r2SCAN gives Zr4AlGe (P4/mcc) an EFG V_zz (Zr) of 6.84 ×10²¹ V/m², an asymmetry parameter η of the Zr EFG tensor of 0.24, a magnitude of C_Q(Zr) of 29.1 MHz, a frequency of the uppermost Zr NQR line of 8.63 MHz, an EFG V_zz (Al) of 1.34 ×10²¹ V/m² and an asymmetry parameter η of the Al EFG tensor of 0.00.

r2SCAN+rVV10 gives Cs₂Pd₃S₄ (Fmmm) an EFG V_zz (Cs) of -6.22 ×10²¹ V/m², an asymmetry parameter η of the Cs EFG tensor of 0.07, a magnitude of C_Q(Cs) of 0.516 MHz, a frequency of the uppermost Cs NQR line of 0.111 MHz, an EFG V_zz (S) of -1.66 ×10²¹ V/m² and an asymmetry parameter η of the S EFG tensor of 0.32.

r2SCAN predicts that NdRuGe (P4/nmm) has an EFG V_zz (Ru) of 3.35 ×10²¹ V/m², an asymmetry parameter η of the Ru EFG tensor of 0.00, a magnitude of C_Q(Ru) of 37.3 MHz, a frequency of the uppermost Ru NQR line of 11.2 MHz, an EFG V_zz (Ge) of -0.86 ×10²¹ V/m² and an asymmetry parameter η of the Ge EFG tensor of 0.00.

r2SCAN gives Zr₄CrBi₂ (I4/mcm) an EFG V_zz (Zr) of 2.81 ×10²¹ V/m², an asymmetry parameter η of the Zr EFG tensor of 0.60, a magnitude of C_Q(Zr) of 12.0 MHz, a frequency of the uppermost Zr NQR line of 3.39 MHz, an EFG V_zz (Cr) of -1.02 ×10²¹ V/m² and an asymmetry parameter η of the Cr EFG tensor of 0.00.

r2SCAN gives Ag₃In (Pmmn) an EFG V_zz (In) of -0.44 ×10²¹ V/m², an asymmetry parameter η of the In EFG tensor of 0.77, a magnitude of C_Q(In) of 8.22 MHz and a frequency of the uppermost In NQR line of 1.30 MHz.

r2SCAN predicts that Ba₂Pd (Pnma) has an EFG V_zz (Pd) of -4.42 ×10²¹ V/m², an asymmetry parameter η of the Pd EFG tensor of 0.74, a magnitude of C_Q(Pd) of 70.5 MHz and a frequency of the uppermost Pd NQR line of 19.5 MHz.

r2SCAN gives YPd₁₄Sb (P4/mmm) an EFG V_zz (Y) of -1.74 ×10²¹ V/m², an asymmetry parameter η of the Y EFG tensor of 0.00, an EFG V_zz (Sb) of -2.91 ×10²¹ V/m², an asymmetry parameter η of the Sb EFG tensor of 0.00, a magnitude of C_Q(Sb) of 38.1 MHz and a frequency of the uppermost Sb NQR line of 11.4 MHz.

r2SCAN+rVV10 predicts that pentahydroborite (CaB₂O(OH)₆·2H₂O) has an EFG V_zz (Ca) of -2.40 ×10²¹ V/m², an asymmetry parameter η of the Ca EFG tensor of 0.64, a magnitude of C_Q(Ca) of 2.37 MHz and a frequency of the uppermost Ca NQR line of 0.486 MHz.

r2SCAN predicts that YFe (Pnma) has an EFG V_zz (Y) of 5.03 ×10²¹ V/m², an asymmetry parameter η of the Y EFG tensor of 0.69, an EFG V_zz (Fe) of 3.37 ×10²¹ V/m² and an asymmetry parameter η of the Fe EFG tensor of 0.37.

r2SCAN predicts that Pd₅Pt₅Al₂ (C2/m) has an EFG V_zz (Al) of -0.94 ×10²¹ V/m², an asymmetry parameter η of the Al EFG tensor of 0.97, a magnitude of C_Q(Al) of 3.34 MHz and a frequency of the uppermost Al NQR line of 0.887 MHz.

r2SCAN gives EuB₈O₁₁(OH)₄ (P2₁) an EFG V_zz (Eu) of 12.9 ×10²¹ V/m², an asymmetry parameter η of the Eu EFG tensor of 0.85, a magnitude of C_Q(Eu) of 282 MHz and a frequency of the uppermost Eu NQR line of 76.6 MHz.

r2SCAN predicts that Ba₂RhAg₂ (C2/m) has an EFG V_zz (Rh) of -5.44 ×10²¹ V/m² and an asymmetry parameter η of the Rh EFG tensor of 0.83.

r2SCAN gives ScPd₂Cu (P4/mmm) an EFG V_zz (Sc) of -0.03 ×10²¹ V/m², an EFG V_zz (Pd) of -9.67 ×10²¹ V/m², an asymmetry parameter η of the Pd EFG tensor of 0.20, a magnitude of C_Q(Pd) of 154 MHz, a frequency of the uppermost Pd NQR line of 45.9 MHz and an EFG V_zz (Cu) of -2.71 ×10²¹ V/m².

r2SCAN predicts that Ca₄LaPd₅ (P4/mmm) has an EFG V_zz (La) of -6.20 ×10²¹ V/m², an asymmetry parameter η of the La EFG tensor of 0.00, a magnitude of C_Q(La) of 30.9 MHz and a frequency of the uppermost La NQR line of 6.62 MHz.

r2SCAN predicts that Rh₂InSi₂ (I4/mmm) has an EFG V_zz (Rh) of -5.93 ×10²¹ V/m², an asymmetry parameter η of the Rh EFG tensor of 0.00, an EFG V_zz (In) of 6.84 ×10²¹ V/m², an asymmetry parameter η of the In EFG tensor of 0.00, a magnitude of C_Q(In) of 128 MHz and a frequency of the uppermost In NQR line of 21.3 MHz.

r2SCAN predicts that Rb₂SrCr₂O₈ (R3̄m) has an EFG V_zz (Rb) of -4.64 ×10²¹ V/m², an asymmetry parameter η of the Rb EFG tensor of 0.00, a magnitude of C_Q(Rb) of 15.0 MHz, a frequency of the uppermost Rb NQR line of 7.49 MHz, an EFG V_zz (Sr) of -10.4 ×10²¹ V/m² and an asymmetry parameter η of the Sr EFG tensor of 0.00.

r2SCAN gives Na₃CeF₈ (Pm3̄m) an EFG V_zz (Na) of 0.10 ×10²¹ V/m², an asymmetry parameter η of the Na EFG tensor of 0.00, a magnitude of C_Q(Na) of 0.256 MHz, a frequency of the uppermost Na NQR line of 0.128 MHz, an EFG V_zz (Ce) of 0.00 ×10²¹ V/m² and an EFG V_zz (F) of 0.15 ×10²¹ V/m².

r2SCAN gives RbCdF₃ (rubidium trifluorocadmate) (R3̄c) an EFG V_zz (Rb) of 0.75 ×10²¹ V/m², an asymmetry parameter η of the Rb EFG tensor of 0.00, a magnitude of C_Q(Rb) of 2.41 MHz, a frequency of the uppermost Rb NQR line of 1.20 MHz, an EFG V_zz (Cd) of 0.54 ×10²¹ V/m² and an asymmetry parameter η of the Cd EFG tensor of 0.00.

r2SCAN gives BaCa₄Au₂ (P2₁/m) an EFG V_zz (Ba) of 4.32 ×10²¹ V/m², an asymmetry parameter η of the Ba EFG tensor of 0.82, a magnitude of C_Q(Ba) of 24.6 MHz and a frequency of the uppermost Ba NQR line of 13.6 MHz.

r2SCAN gives Ca₂MgAg (P4/mmm) an EFG V_zz (Ca) of 0.13 ×10²¹ V/m², an asymmetry parameter η of the Ca EFG tensor of 0.00, a magnitude of C_Q(Ca) of 0.127 MHz, a frequency of the uppermost Ca NQR line of 0.027 MHz, an EFG V_zz (Mg) of 0.07 ×10²¹ V/m² and an asymmetry parameter η of the Mg EFG tensor of 0.00.

r2SCAN+rVV10 gives K₂Tl₂Te₂S (C2/m) an EFG V_zz (Te) of -16.5 ×10²¹ V/m², an EFG V_zz (S) of 21.8 ×10²¹ V/m², an asymmetry parameter η of the S EFG tensor of 0.05, a magnitude of C_Q(S) of 36.6 MHz and a frequency of the uppermost S NQR line of 18.3 MHz.

r2SCAN+rVV10 predicts that CsLuZnTeSe₂ (Cmcm) has an EFG V_zz (Te) of -10.2 ×10²¹ V/m², an asymmetry parameter η of the Te EFG tensor of 0.80, an EFG V_zz (Se) of 14.6 ×10²¹ V/m² and an asymmetry parameter η of the Se EFG tensor of 0.23.

r2SCAN+rVV10 gives PbThI6 (P-31c) an EFG V_zz (Pb) of 0.81 ×10²¹ V/m², an asymmetry parameter η of the Pb EFG tensor of 0.00, an EFG V_zz (Th) of 0.173 ×10²¹ V/m², an asymmetry parameter η of the Th EFG tensor of 0.00, a magnitude of C_Q(Th) of 13.0 MHz and a frequency of the uppermost Th NQR line of 3.90 MHz.

r2SCAN gives YScIn₂ (P4/mmm) an EFG V_zz (In) of -13.8 ×10²¹ V/m², an asymmetry parameter η of the In EFG tensor of 0.19, a magnitude of C_Q(In) of 258 MHz and a frequency of the uppermost In NQR line of 42.9 MHz.